First-principles data

1. La$_2$OCl$_4$ (P2$_1$/m): an estimate of Ce³⁺'s light (r2SCAN+U ΔSCF and a learned potential's force constants, scaled to measurement) estimated Ce³⁺ 5d→4f emission energy 2.96 eV